Simulation summary

## Sr7Bi23O40 (space group C2/m, No. 12)
r²SCAN+rVV10 results
sliding energy barrier: 6.77 meV/Å²
sliding barrier ΔE_slide (larger value if there are two inequivalent gaps): 6.77 meV/Å²